compound & method & remark & ΔE_form [eV atom⁻¹] \\
\hline
Si–Ti–O–N glass (34.6 at.% Si, 2.2 at.% Ti, 42.3 at.% O and 20.9 at.% N) & r2SCAN & a learned potential made the glass & -2.216 \\
glassy Si₀.₆₂Al₀.₃₈O₁.₆₃N₀.₁₂ & r2SCAN & a learned potential made the glass & -2.810 \\